DFT results

[r2SCAN] La2NiRh4Sn3 in P-4m2, #115, Sn-119 Moessbauer spectrometry: site-averaged isomer shift δIS (CaSnO3 or SnO2 reference) = 1.70 mm/s